Computed values

Ni-Sn compound Ni2Sn3 in P-3m1; BLYP; electronic DOS in a window of about ±0.4 eV centered on the Fermi energy: 0.535 states/eV per atom
MgCu6O8 (magnesium copper oxide) in Fm-3m, neutral interstitial Mg, cell size N_atoms = 30; HISS; electronic DOS in a window of about ±0.4 eV centered on the Fermi energy: 0.289 states/eV per atom
Nb-W compound Nb3W4 in R-3m, neutral Nb-on-W antisite defect (next to 4 Nb and 4 W), cell size N_atoms = 28; mTASK; electronic DOS in a window of about ±0.4 eV centered on the Fermi energy: 0.562 states/eV per atom
Ta6S11Br in P3, far pair; rVV10; electronic DOS in a window of about ±0.4 eV centered on the Fermi energy: 0.551 states/eV per atom